First-principles data

GaSnF7 (R-3); r²SCAN+U+rVV10; volume 12 Å³ per atom
zinc blende CdS; r²SCAN + spin-orbit coupling; undoped carriers of each sign (900 K) 3.3e+15 per cm³
Yb(HF)(BF4)2F (P21/m, No. 11); r2SCAN meta-GGA; magnetisation 0.077 T
rhombohedral Bi (R-3m), -2% biaxial strain in the (10-10) plane; DFT (PBEsol) (remark: doubtful: this method may have relaxed the cell to another structure than the given one); density of states within about 0.2 eV of the Fermi level 0.109 states/eV per atom; energy relative to the unstrained cell 2.789 meV/atom; mean in-plane stress, positive in tension -0.345 GPa
KNaCdSnS4 (I-4, No. 82); r²SCAN+rVV10; bulk over shear modulus 2.65; longitudinal sound speed 3.69 km/s; transverse sound speed 1.85 km/s; mean sound speed 2.07 km/s; Debye temperature 208 K; minimum lattice thermal conductivity 0.47 W/(m K)
RhC6N6H3 (P-31m, No. 162), -2.4% biaxial strain in the (0001) plane; HSE06+BSE; refractive index at 589 nm with excitons 1.779
dry ice (CO2); r²SCAN+rVV10; formation energy -1.4 eV per atom
HfN(100)/CaZrO3(001) interface; r²SCAN+rVV10 (remark: this method failed a lab check: work of separation); work of separation 2.09 J/m²
Sr2NbMoO6 (C2/m, No. 12); r²SCAN+U; mean Bader charge (Sr) 1.63 e; mean Bader charge (Nb) 2.82 e; mean Bader charge (Mo) 2.01 e; mean Bader charge (O) -1.35 e
Ba2CaYSe4 (P2/m); r²SCAN+rVV10; states at the Fermi level 0.25 per eV per atom
NbTi5C6 (P-3m1, No. 164), -1.5% uniaxial strain along [0001]; GFN1-xTB (tight binding); lowest optical phonon at the zone centre (negative if imaginary) 99.80 cm⁻¹
B-type Y2O3, substitutional magnesium impurity at the yttrium site, site 4i at 0.47 0 0.19; r²SCAN with HSE06 band edges; transition level above valence band (0/-1) 1.02 eV; transition level below conduction band (0/-1) 4.59 eV
Sc4Hf3O12 (P-1, No. 2); r2SCAN meta-GGA; lattice thermal conductivity along a at 600 K by the Boltzmann equation in r2SCAN 1.98 W/(m K); lattice thermal conductivity along b at 600 K by the Boltzmann equation in r2SCAN 1.82 W/(m K); lattice thermal conductivity along c at 600 K by the Boltzmann equation in r2SCAN 1.94 W/(m K); free path beyond which half of the heat is carried at 600 K by the Boltzmann equation in r2SCAN 17.0 nm; mean lattice thermal conductivity with one isotope of each element at 600 K by the Boltzmann equation in r2SCAN 1.94 W/(m K); share of the heat-carrying phonons' scattering that is by four-phonon collisions at 600 K by the Boltzmann equation in r2SCAN 22.0 %
CsGeBiCl6 (P312), on the lattice of CsGeBiBr6; DFT (PBEsol); mean distance to the nearest neighbour 2.827 Å; mean distance from the Cl site to its 2 nearest neighbours 2.726 Å
Rh2PtIn (I4/mmm, No. 139); r2SCAN meta-GGA; states at the Fermi level 0.96 per eV per atom
Rh6Sn6SbS5 (P1), far pair; CHGNet 0.3.0+D3(BJ) (machine-learned potential); interaction energy of the pair (negative for attraction) -0.030 eV
Sn(110)/KZnF3(100) interface; r²SCAN+rVV10 (remark: this method failed a lab check: work of separation); work of separation 0.454 J/m²
PdAu2Zn4 (Cmmm, No. 65); r2SCAN meta-GGA; shear modulus 32.1 GPa; Young's modulus 88.5 GPa; Poisson ratio 0.38; density 11.1 g/cm³; hydrostatic bulk modulus 120 GPa; universal anisotropy index 1.8
Zr2Ni2P3 (C2/m, No. 12); r2SCAN meta-GGA; elastic constant (C46) -13.0 GPa
W2IrNiCu2Al2 (P-4m2, No. 115); r²SCAN+rVV10 (remark: doubtful: it includes the strain energy of another functional's geometry); formation energy 0.0 eV per atom
CrNiIr6 (P4/mmm, No. 123); r2SCAN meta-GGA; site moments (Cr) -2.26 μB; site moments (Ni) 0.92 μB
C6H38B2MgN18 (R-3, No. 148); r²SCAN+rVV10; hole mass (in the ab plane) 6.5 m_e; hole mass (along c) 15 m_e
SiBiP (Pc, No. 7); r²SCAN+rVV10; unscreened plasma energy of free electrons 5.10 eV; least unscreened plasma energy over polarisations 0.35 eV; lowest plasmon 1.82 eV; width of clear window above plasmon 0.00 eV; sunlight absorbed by an opaque piece 51 %; daylight through a 10 nm film 46 %
SrLu2O4 (Pnma, No. 62), oxygen vacancy defect, site 4c at 0.48 0.25 0.28; r²SCAN with HSE06 band edges (remark: further charges may be stable); emission width at 300 K (hole capture at charge +1) 0.60 eV